Calculated properties

According to r2SCAN+rVV10, Zr3TiO8 [I-42m] has a cell volume of 263.8 Å³ and a number of atoms in the cell of 24.
According to PET-MAD-S 1.6 (machine-learned potential), Mo₂As₃ [P2₁/m] has a cell volume V of 183.3 Å³ and a number of atoms in the cell of 10.
At the PET-OMat-S (machine-learned potential) level, CsB₂C₆ [Amm2] shows a cell volume (Z = 2) of 285.3 Å³.
According to r2SCAN+rVV10, Ba2YGeTe5 [Cmc21] has a volume of the conventional unit cell (Z = 4) of 1286 Å³.
At the r2SCAN+rVV10 level, BaSrScAlPo5 [Cmc21] shows a unit cell volume (36 atoms) of 1278 Å³.
According to r²SCAN, RhV₄ [C2/m] has a unit cell volume (10 atoms) of 132.2 Å³.
At the r2SCAN+U+rVV10 level, CrInRb₂Cl₆ [Fm-3m] shows a unit-cell volume (Z = 4) of 1128 Å³ and a volume per atom of 28.19 Å³.
At the r2SCAN+rVV10 level, PtMo7Se16 [P1] shows a volume of the conventional unit cell (24 atoms) of 506.4 Å³ and a volume per atom of 21.10 Å³.
At the PET-OMat-S (machine-learned potential) level, InSc₃Y₂Sb₆ [Cm] shows a volume of the unit cell (Z = 2) of 667.3 Å³ and a volume per atom of 27.80 Å³.
At the SevenNet-0 (machine-learned potential) level, MoPtNi2 [I-4m2] (remark: doubtful: it relaxed to a cell whose proportions differ from the given one's by over 8%) shows a unit cell volume (8 atoms) of 105.0 Å³.
According to MACE-MPA-0 (machine-learned potential), TaRuFe4 [F-43m] has a cell volume of 308.5 Å³, a number of atoms in the cell of 24 and a volume per atom of 12.85 Å³.
At the PBEsol level, B2 CoAl [Pm-3m] shows a unit cell volume (Z = 1) of 22.67 Å³ and a volume per atom of 11.33 Å³.